bismuth oxyselenide in #139
functional: HSE06+D3
volume of the conventional unit cell: 175.9 Å³
number of atoms in the cell: 10